Calculated properties

RhPtB (Pmn21)
functional: DFT (r2SCAN)
formation energy relative to the convex hull: 32 meV atom⁻¹
E$_{coh}$: 6.11 eV atom⁻¹
DOS at the Fermi level: 0.33 per eV per atom
bare Sommerfeld coefficient: 2.37 mJ/(mol K²)
ρ$_{calc}$: 13.74 g/cm³
formation energy with SOC: -0.323 eV atom⁻¹

Pd$_3$Pb$_2$As (Cmc2$_1$)
functional: DFT (r2SCAN)
formation energy relative to the convex hull: 0.0 meV atom⁻¹
E$_{coh}$: 3.82 eV atom⁻¹
DOS at the Fermi level: 0.30 per eV per atom
bare Sommerfeld coefficient: 4.20 mJ/(mol K²)
ρ$_{calc}$: 11.11 g/cm³
formation energy with SOC: -0.334 eV atom⁻¹

Y$_4$Te$_7$ (P$\bar{4}$2m)
functional: r2SCAN+rVV10
formation energy relative to the convex hull: 38 meV atom⁻¹
E$_{coh}$: 4.67 eV atom⁻¹
DOS at the Fermi level: 0.13 per eV per atom
bare Sommerfeld coefficient: 3.5 mJ/(mol K²)
ρ$_{calc}$: 6.29 g/cm³
formation energy with SOC: -1.492 eV atom⁻¹

Sc12ZnIn3 (P4/mmm)
functional: DFT (r2SCAN)
formation energy relative to the convex hull: 44 meV atom⁻¹
E$_{coh}$: 3.86 eV atom⁻¹
DOS at the Fermi level: 0.72 per eV per atom
bare Sommerfeld coefficient: 27.4 mJ/(mol K²)
ρ$_{calc}$: 4.34 g/cm³

Sr$_2$NiP$_2$ (C2/m)
functional: DFT (r2SCAN)
formation energy relative to the convex hull: 68 meV atom⁻¹
E$_{coh}$: 4.04 eV atom⁻¹
DOS at the Fermi level: 0.41 per eV per atom
bare Sommerfeld coefficient: 4.85 mJ/(mol K²)
ρ$_{calc}$: 4.40 g/cm³

YSc$_3$ (P$\bar{6}$m2)
functional: DFT (r2SCAN)
formation energy relative to the convex hull: 45 meV atom⁻¹
E$_{coh}$: 4.01 eV atom⁻¹
DOS at the Fermi level: 0.78 per eV per atom
bare Sommerfeld coefficient: 7.36 mJ/(mol K²)
ρ$_{calc}$: 3.43 g/cm³

Y$_2$Pd$_4$ZnGe$_3$ (P$\bar{4}$m2)
functional: DFT (r2SCAN)
formation energy relative to the convex hull: 50 meV atom⁻¹
E$_{coh}$: 4.58 eV atom⁻¹
DOS at the Fermi level: 0.46 per eV per atom
bare Sommerfeld coefficient: 10.8 mJ/(mol K²)
ρ$_{calc}$: 8.11 g/cm³

Au$_5$AlSn (C2/c)
functional: DFT (r2SCAN)
formation energy relative to the convex hull: 91 meV atom⁻¹
E$_{coh}$: 3.52 eV atom⁻¹
DOS at the Fermi level: 0.31 per eV per atom
bare Sommerfeld coefficient: 5.18 mJ/(mol K²)
ρ$_{calc}$: 13.64 g/cm³
formation energy with SOC: -0.099 eV atom⁻¹